DFT results

Task: estimate the SevenNet-l3i5 (machine-learned potential) result for Al₆N₅As (R3) (+1% (0001) biaxial strain).
Answer: average volume per atom 12.4 A^3/atom

Task: estimate the HSE06 with spin–orbit coupling result for p-type conduction in AuGeP (C2).
Answer: thermopower at 600 K for a doping level of 1e+18 cm⁻³ 562 uV/K, thermopower at 600 K for a doping level of 1e+19 cm⁻³ 382 uV/K, thermopower at 600 K for a doping level of 1e+20 cm⁻³ 207 uV/K and thermopower at 600 K for a doping level of 1e+21 cm⁻³ 84 uV/K

Task: estimate the GW (G0W0 from r2SCAN) result for 4H-SiC.
Answer: calculated E_gap 3.47 eV
When SiC (P63mc) is measured, the band gap is 3.23 eV (4H, 300 K).

Task: estimate the r²SCAN result for Zr3Ti4 (P63/m).
Answer: number of electrons in occupied 4d states per Zr atom 3.2, DOS-weighted average of E − EF over occupied Zr 4d states -1.58 eV, number of electrons in occupied 3d states per Ti atom 2.8 and DOS-weighted average of E − EF over occupied Ti 3d states -1.32 eV

Q: What does r²SCAN give for LaNiRhSnAs (P4/nmm)?
A: The density of states at the Fermi energy including spin-orbit interaction is 0.74 per eV per atom.

Q: What does r²SCAN give for intermetallic Ca₂AgAu₂Zn (Ibam)?
A: The plasma frequency is 4.40 eV, the root mean square (RMS) electron velocity on the Fermi surface is 5.82 ×10⁵ m/s, the bulk resistivity × electron mean free path is 16.6 ×10⁻¹⁶ Ω m², the minimum plasma frequency is 3.10 eV, the largest principal plasma frequency is 4.93 eV and the ρλ product along the best axis is 13.3 ×10⁻¹⁶ Ω m².

Task: estimate the r2SCAN+U result for lithium silver plutonium oxide (LiAg₂PuO₄) (P2/m).
Answer: EFG tensor eigenvalue Vzz for Li -0.182 ×10²¹ V/m², EFG asymmetry parameter η at the Li site 0.57, size of the Li NMR quadrupolar coupling CQ 0.176 MHz and frequency of the uppermost Li NQR line 0.093 MHz

Task: estimate the r²SCAN result for Li replacing Ru in intermetallic Ru₂Al₃ (I4/mmm) (doped with 10% lithium).
Answer: density of electronic states g(E) within roughly 0.4 eV on either side of the Fermi level 0.288 states/eV per atom

Q: What does r²SCAN give for the (10-14) face of neodymium yttrium aluminum oxide (Nd₃YAl₄O₁₂) (R-3c)?
A: The surface energy σ is 1.72 J/m².

Task: estimate the r²SCAN result for B2 RuSi (300 K).
Answer: frequency below which phonons contribute 50% of κL 160 cm^-1 and frequency below which phonons contribute 90% of κL 241 cm^-1

Task: estimate the optB88-vdW result for Ti replacing vanadium in L12 VRh₃ (doped with 25% titanium).
Answer: density of electronic states g(E) within roughly 0.4 eV on either side of the Fermi level 0.745 states/eV per atom

Task: estimate the r2SCAN+U result for calcium iron oxide (Ca₂Fe₇O₁₁) (C2/m).
Answer: electron effective mass m* 2.90 m₀

Task: estimate the r²SCAN result for intermetallic RuAl₂ (I4/mmm) (uniaxial [110] strain of -0.75%).
Answer: softest optical mode frequency at q = 0 (negative if unstable) 258.4 cm^-1

Task: estimate the r²SCAN result for the (111) surface of Lu2V2O7 (C2/m).
Answer: surface energy σ 0.99 J/m²

Q: What does HSE06 give for the (111) surface of CaLa2TiO6 (P21/c) (ending in O over O and 2 O, from the bulk band edges)?
A: The surface IP is 6.71 eV.

Task: estimate the r²SCAN result for a neutral P-site vacancy (site 2 of 4) in InGa₆P₄As₃ (Cm) (supercell of 42 atoms).
Answer: mean outward NN displacement Δr around the defect -0.114 angstrom and largest host-atom relaxation distance 0.553 angstrom

Task: estimate the r²SCAN result for intermetallic Cr₆RuRh₅ (Immm).
Answer: enthalpy of formation -0.09 eV/atom

Task: estimate the HSE06 result for In replacing Al in glassy Al–Si–O (25 at.% Al, 12.5 at.% Si and 62.5 at.% O) (remark: this method missed its lab check; a learned potential made the glass; HSE06 spreads holes too much in silica; only 3 of 6 sites gave a value).
Answer: site-to-site standard deviation of the vertical transition level (0 → -1) relative to the valence band maximum 0.41 eV

Task: estimate the r²SCAN result for Nb₄C₂BiS (P-6m2).
Answer: unscreened free-carrier plasma energy ħω_p 4.47 eV, smallest principal value of unscreened ħω_p 3.27 eV, lowest plasmon energy 20.99 eV, plasmonic FOM (−Re ε/Im ε) at 633 nm 0.41, opaque-surface solar absorptance α_sol 37 % and T_vis of a 10 nm film 24 %

Q: What does r²SCAN give for Ge on Al's site next to O on N's site in wurtzite AlN (P63mc)?
A: The metastable transition level ε(+2/+1) measured from the VBM is 2.47 eV, the metastable transition level ε(+1/0) measured from the VBM is 2.47 eV, the metastable transition level ε(0/-1) measured from the VBM is 4.88 eV and the metastable transition level ε(-1/-2) measured from the VBM is 4.69 eV.

Q: What does r²SCAN give for lanthanum iridium gallium germanide (LaIr₂GaGe) (P4/nmm)?
A: The average volume per atom is 18.7 A^3/atom.

Q: What does r2SCAN+rVV10 give for TlInGe₂Br₈ (P-1)?
A: The monolayer EA is 3.94 eV, the out-of-plane distance between a layer's outermost nuclei is 5.82 angstrom, the basal spacing of the crystal is 7.45 angstrom and the shortest interatomic distance between layers is 3.42 angstrom.

Q: What does r²SCAN give for titanium rhodium germanide (TiRh₃Ge₂) (P6₃/mmc)?
A: The mean imaginary part of the interband dielectric function from 800 to 2500 nm is 25.

Task: estimate the LDA result for a neutral native Co interstitial in intermetallic Ti₅Co₂ (C2/c) (supercell of 28 atoms) (remark: doubtful: the average over energy may be far from the value at the Fermi level itself, and can even change the other way).
Answer: density of electronic states g(E) within roughly 0.4 eV on either side of the Fermi level 1.065 states/eV per atom